Formula & Space group & Theory & Vibrational entropy (50 K) [J/(mol K)] & Vibrational entropy (100 K) [J/(mol K)] & Vibrational entropy (200 K) [J/(mol K)] & Vibrational entropy (298 K) [J/(mol K)] & Vibrational entropy (600 K) [J/(mol K)] & Vibrational entropy (1000 K) [J/(mol K)] & experiment \\
\hline
ZrTiMoO$_{6}$ & Pc & r²SCAN+U & 7.2 & 32.4 & 99.0 & 160.2 & 294.3 & 404.1 & - \\
BaZrGe2O7 & C2 & DFT-r2SCAN & 18 & 62 & 152 & 227 & 388 & 521 & - \\
Ba$_{2}$CaSeO$_{6}$ & Fm$\bar{3}$m & DFT-r2SCAN & 15 & 58 & 145 & 217 & 369 & 491 & - \\
Pr$_{2}$Ti$_{2}$O$_{5}$S$_{2}$ & I4/mmm & DFT-r2SCAN & 14 & 59 & 161 & 244 & 416 & 551 & - \\
CsTlBr$_{4}$ & P2$_{1}$2$_{1}$2$_{1}$ & r²SCAN+rVV10 & 91.2 & 171.6 & 267.0 & 325.2 & 428.4 & 504.6 & - \\
ZrCoGa & P$\bar{6}$2m & DFT-r2SCAN & 6.0 & 27.3 & 66.9 & 93.9 & 144.6 & 182.4 & - \\
Mn$_{5}$Si$_{2}$ & P4$_{1}$2$_{1}$2 & DFT-r2SCAN & 8.4 & 44.1 & 122.5 & 182.0 & 296.8 & 384.3 & - \\
MnF$_{4}$ & P2$_{1}$/c & r²SCAN+U+rVV10 & 8.5 & 28.0 & 69.5 & 104.0 & 179.0 & 240.0 & - \\
CaV(CO$_{3}$)$_{2}$ & R$\bar{3}$ & r²SCAN+U & 8 & 37 & 104 & 159 & 286 & 398 & - \\
Lu$_{2}$Zr$_{2}$O$_{7}$ & C2/m & DFT-r2SCAN & 23 & 74 & 172 & 250 & 417 & 551 & - \\
Cu7Ag & I4/mmm & DFT-r2SCAN & 22.4 & 86.4 & 196.0 & 269.6 & 404.8 & 505.6 & - \\
CsReF$_{8}$ & P4/nmm & DFT-r2SCAN & 76 & 136 & 226 & 298 & 450 & 573 & - \\
MgSeO3·6H2O & R3 & r²SCAN+rVV10 & 30 & 87 & 198 & 294 & 529 & 745 & standard entropy 328.5 J/(mol K) for MgSeO3(H2O)6 (powder, 298.15 K, solubility and calorimetry) \\
CuAlSnS4 & Imma & DFT-r2SCAN & 14.7 & 52.5 & 129.5 & 187.6 & 302.4 & 389.9 & - \\
Gd$_{3}$NiAlS$_{7}$ & P6$_{3}$ & DFT-r2SCAN & 37 & 115 & 258 & 361 & 560 & 710 & - \\
LaErO3 & Pnma & DFT-r2SCAN & 12.5 & 39.0 & 89.0 & 128.0 & 207.0 & 269.0 & - \\